DFT results

According to HSE06, Ta2LaNaO7 (space group I-4m2) has a conventional cell volume of 323.2 Å³ and a number of atoms in the cell of 22.
According to PBEsol, ScGeIO6 (space group P312) has a unit-cell volume of 116.4 Å³ and a number of formula units Z of 1.
At the optB88-vdW level, antifluorite Li2O shows a volume of the unit cell of 102.2 Å³ and a number of atoms in the cell of 12.
At the r2SCAN+rVV10 level, V2Ti4O13 (space group C2/c) shows a unit cell volume (Z = 4) of 781.3 Å³ and a volume per atom of 10.28 Å³.
According to PET-OMAD-S (machine-learned potential), NbTaN2 (space group P-6m2) has a unit cell volume (8 atoms) of 85.22 Å³.
According to r2SCAN, Al2Ag3La3 (space group Pmm2) has a unit cell volume of 1618 Å³, a number of formula units Z of 8 and a volume per atom of 25.28 Å³.
At the GFN1-xTB (tight binding) level, Ge5C7 (space group P3m1) shows a cell volume (12 atoms) of 140.2 Å³.
At the r2SCAN level, orthorhombic Mo3Y2O12 (space group Pbcn) shows a unit cell volume (Z = 4) of 1418 Å³.
At the TM level, Al2In3As4Sb (space group R3m) shows a unit-cell volume (hexagonal axes) of 807.8 Å³ and a number of formula units Z of 3.
At the PBEsol level, delafossite InAgO2 shows a cell volume (hexagonal axes, Z = 3) of 174.9 Å³.
At the rev-vdW-DF2 level, AlSCl (space group P3m1) shows a unit cell volume of 69.71 Å³, a number of formula units Z of 1 and a volume per atom of 23.24 Å³.
At the LDA level, Ge5Si2C (space group P3m1) shows a unit-cell volume (8 atoms) of 150.9 Å³.